## Pd₆AuSn [P4/mmm]
DFT-r2SCAN results
real part of the dielectric constant at a wavelength of 633 nm: -6.8
Im(ε) at 633 nm: 17

## ScAgAl₂ [P4/mmm]
DFT-r2SCAN results
real part of the dielectric constant at a wavelength of 633 nm: -1.7
Im(ε) at 633 nm: 18

## La₂Pt₄InGa₃ [P4̄m2]
DFT-r2SCAN results
real part of the dielectric constant at a wavelength of 633 nm: -3.7
Im(ε) at 633 nm: 13

## CaY₂GaO [P4/mmm]
DFT-r2SCAN results
real part of the dielectric constant at a wavelength of 633 nm: 0.07
Im(ε) at 633 nm: 22

## NiRh2InC [P4/mmm]
DFT-r2SCAN results
real part of the dielectric constant at a wavelength of 633 nm: 2.3
Im(ε) at 633 nm: 15

## YCdIn [P6₃mc]
DFT-r2SCAN results
real part of the dielectric constant at a wavelength of 633 nm: -1.4
Im(ε) at 633 nm: 20

## Ho2Sb5 [P21/m]
r²SCAN+rVV10 results
real part of the dielectric constant at a wavelength of 633 nm: 5.7
Im(ε) at 633 nm: 25

## TiVRh6 [P4/mmm]
DFT-r2SCAN results
real part of the dielectric constant at a wavelength of 633 nm: -8.0
Im(ε) at 633 nm: 54

## Ca₂Ag₄ZnGa₃ [P4̄m2]
DFT-r2SCAN results
real part of the dielectric constant at a wavelength of 633 nm: -18
Im(ε) at 633 nm: 8.6

## LaAg₁₀Zn₂ [Fmmm]
DFT-r2SCAN results
real part of the dielectric constant at a wavelength of 633 nm: -15
Im(ε) at 633 nm: 12

## Yb₂Cd(BO₃)₂ [C2/m]
DFT-r2SCAN results
real part of the dielectric constant at a wavelength of 633 nm: 2.6
Im(ε) at 633 nm: 1.2

## Ti4CuZn5 [P4/mmm]
DFT-r2SCAN results
real part of the dielectric constant at a wavelength of 633 nm: -0.09
Im(ε) at 633 nm: 17